Ag<sub>5</sub>CuSe<sub>4</sub> (#71) was studied in r²SCAN, where its zz component of the Cu electric-field-gradient tensor in its principal axis system equals -2.29 ×10²¹ V/m², its copper electric field gradient (EFG) asymmetry parameter equals 0.17, its absolute value of the nuclear quadrupole coupling constant of copper equals 12.2 MHz and its Cu NQR frequency ν<sub>NQR</sub> (highest line) equals 6.12 MHz.